compound; symmetry; functional; 4d orbital population per Ru atom (occupied states); centroid of the occupied Ru 4d PDOS (E_F = 0) [eV]; 5d orbital population per Pt atom (occupied states); centroid of the occupied Pt 5d PDOS (E_F = 0) [eV]; 3p orbital population per Al atom (occupied states); centroid of the occupied Al 3p PDOS (E_F = 0) [eV]
RuPtAl2; P4/mmm; r²SCAN; 7.7; -2.85; 9.0; -4.80; 2.1; -4.99